Simulation summary

At the SevenNet-0 (machine-learned potential) level, tetragonal Sn2Ni2Sr (space group I4/mmm, No. 139) shows a cell volume V (Z = 2) of 218.0 Å³. At the r2SCAN level, PmCu2BS4 (space group P3121) shows a cell volume V of 415.0 Å³ and a number of formula units Z of 3. According to r2SCAN, AlSb (space group P42/mnm) has a cell volume V of 247.8 Å³ and a number of atoms in the cell of 8. According to rigid-ion Morse (force field), anatase-type ZrO2 (space group I4_1/amd, No. 141) has a cell volume V of 171.0 Å³ and a number of atoms in the cell of 12.